r2SCAN gives GeN (space group P-1) a volume of the unit cell (40 atoms) of 550.8 Å³ and a volume per atom of 13.77 Å³.

r2SCAN gives orthorhombic USi (space group #62) a unit-cell volume of 176.3 Å³ and a number of formula units Z of 4.

HISS predicts that rhombohedral YCsSTe (space group #160) has a volume of the conventional unit cell (hexagonal axes) of 404.1 Å³, a number of formula units Z of 3 and a volume per atom of 33.68 Å³.

r2SCAN predicts that Be2Cm2GeO7 (space group P-421m) has a cell volume V (24 atoms) of 278.2 Å³ and a volume per atom of 11.59 Å³.

r2SCAN+rVV10 gives cubic VNa<sub>3</sub>Se<sub>4</sub> (space group #215) a volume of the conventional unit cell of 342.9 Å³, a number of atoms in the cell of 8 and a volume per atom of 42.86 Å³.

PBE gives ν-DyBO3 (space group P-1) a volume of the conventional unit cell of 229.2 Å³ and a number of atoms in the cell of 20.

r2SCANh gives tetragonal AlZnON (space group #109) a cell volume (32 atoms) of 288.3 Å³.

rVV10 predicts that monoclinic C<sub>5</sub>H<sub>13</sub>Cl<sub>3</sub>N<sub>2</sub>Mg (space group #4) has a conventional cell volume (Z = 2) of 525.9 Å³ and a volume per atom of 10.96 Å³.

r2SCAN+rVV10 predicts that cubic CuNiNb<sub>6</sub> (space group #200) has a cell volume V of 130.4 Å³, a number of formula units Z of 1 and a volume per atom of 16.30 Å³.

SevenNet-l3i5 (machine-learned potential) gives orthorhombic ZnPbS<sub>2</sub> (space group #31) a unit cell volume (Z = 2) of 204.9 Å³.

PET-OMAD-S (machine-learned potential) gives zinc-blende SiGe (space group #216) a volume of the conventional unit cell (8 atoms) of 169.6 Å³ and a volume per atom of 21.20 Å³.

PBEsol gives trigonal MnScCsI<sub>6</sub> (space group #149) a volume of the unit cell of 405.3 Å³ and a number of formula units Z of 1.

r2SCAN predicts that ThPa2U (space group I4/mmm) has a unit cell volume (8 atoms) of 207.0 Å³.

r2SCAN+SOC predicts that tetragonal Pt<sub>2</sub>YBa (space group #123) has a unit-cell volume of 97.45 Å³ and a number of formula units Z of 1.

r2SCAN gives rhombohedral AuGeAs (space group #160) a unit cell volume (hexagonal axes, 9 atoms) of 217.9 Å³ and a volume per atom of 24.21 Å³.

r2SCAN gives monoclinic Zr<sub>3</sub>Pb<sub>2</sub>O<sub>8</sub> (space group #12) a unit cell volume of 416.3 Å³, a number of formula units Z of 2 and a volume per atom of 16.01 Å³.

EAM (force field) predicts that cubic NiW<sub>3</sub> (space group #221) has a volume of the unit cell (Z = 1) of 63.40 Å³.

HSE06 gives tetragonal Yb<sub>4</sub>Sb<sub>2</sub>O (space group #139) a cell volume V of 366.0 Å³ and a number of atoms in the cell of 14.

r2SCAN gives LiRh2Zn (space group Fm-3m) a volume of the conventional unit cell of 205.3 Å³ and a number of atoms in the cell of 16.

r2SCAN gives monoclinic SnAu<sub>5</sub> (space group #10) a conventional cell volume of 110.6 Å³ and a number of atoms in the cell of 6.

PBEsol predicts that orthorhombic Bi<sub>3</sub>Pt<sub>4</sub>La<sub>4</sub>Sb (space group #44) has a cell volume V (24 atoms) of 611.2 Å³.

r2SCAN gives monoclinic GaInAu<sub>3</sub>Sb (space group #11) a conventional cell volume (12 atoms) of 247.3 Å³.

PBE gives PbF2 (space group Fm-3m) a unit cell volume of 215.3 Å³, a number of formula units Z of 4 and a volume per atom of 17.94 Å³.

PET-OMat-S (machine-learned potential) predicts that tetragonal CdBeGe<sub>2</sub>As<sub>4</sub> (space group #82) has a unit cell volume of 371.7 Å³ and a number of atoms in the cell of 16.

r2SCAN gives cubic AgLa (space group #221) a cell volume (2 atoms) of 55.47 Å³.

PBE gives tetragonal CoPdCaSb<sub>2</sub> (space group #115) a unit cell volume (Z = 1) of 110.9 Å³.

r2SCAN+rVV10 gives AuI2Cl (space group P21/m) a volume of the unit cell (Z = 2) of 254.0 Å³.

MS0 predicts that orthorhombic TaP<sub>2</sub> (space group #71) has a volume of the conventional unit cell of 191.6 Å³ and a number of atoms in the cell of 12.

SevenNet-l3i5 (machine-learned potential) gives triclinic GaAl<sub>3</sub>Pb<sub>2</sub>O<sub>8</sub> (space group #1) a unit-cell volume (14 atoms) of 209.9 Å³.

r2SCAN predicts that GaAl5P3Bi3 (space group Pmm2) has a cell volume V (Z = 1) of 306.5 Å³ and a volume per atom of 25.54 Å³.

PBEsol predicts that YCoNiSi2 (space group I-4m2) has a cell volume (Z = 2) of 144.2 Å³.

MACE-MPA-0 (machine-learned potential) predicts that cubic AlPbO<sub>3</sub> (space group #221) has a unit-cell volume of 56.62 Å³ and a number of atoms in the cell of 5.